Computed values

| Crystal | Symmetry | Theory | Remark | Result |
|---|---|---|---|---|
| PdSe2 | Pa-3 | PBEsol | - | cell volume V (Z = 4) 232.7 Å³ |
| α-strontium | - | PET-OMAD-S (machine-learned potential) | - | cell volume V 207.9 Å³; number of atoms in the cell 4 |
| rhombohedral Al4C3 | R-3m | PET-OMAD-S (machine-learned potential) | - | cell volume V (hexagonal axes) 241.2 Å³; number of formula units Z 3 |
| orthorhombic Li-Cd-Ga compound LiCdGa | #62 | r²SCAN | - | cell volume V (12 atoms) 210.8 Å³ |
| monoclinic NaO₃Cl | #11 | rSCAN | - | cell volume V (10 atoms) 134.0 Å³; volume per atom 13.40 Å³ |
| ST12 germanium | - | SevenNet-0 (machine-learned potential) | - | cell volume V (12 atoms) 257.5 Å³ |
| hexagonal titanium phosphide (Ti₂P) | #189 | r²SCAN | - | cell volume V (Z = 3) 132.2 Å³ |
| gamma-manganous sulfide | - | PBEsol | not the ground state | cell volume V (Z = 2) 85.02 Å³ |
| C15 ZrFe₂ | #227 | rev-vdW-DF2 | - | cell volume V (24 atoms) 339.4 Å³ |
| rhombohedral scandium zirconium sulfide (ScZr₄S₈) | #166 | r²SCAN | - | cell volume V (hexagonal axes) 832.7 Å³; number of atoms in the cell 39 |
| Cu3Au-type VIr₃ | - | r²SCAN | - | cell volume V 55.29 Å³; number of formula units Z 1 |
| HfSnSe2S2 | Cm | PBE+D3(BJ) | - | cell volume V (Z = 4) 572.3 Å³; volume per atom 23.85 Å³ |